Calculated properties

Sc4Zn (space group #12)
functional: r2SCAN
largest atomic moment: 0.34 μB
magnetisation: 0.00 T
size of the spin polarisation at Fermi level: 0.00 %
lead of parallel spins over the best other order: -9 meV per magnetic atom

ZnFe7Si4O16 (space group #7)
functional: r2SCAN+U
largest atomic moment: 3.49 μB
magnetisation: 0.00 T
lead of parallel spins over the best other order: -12 meV per magnetic atom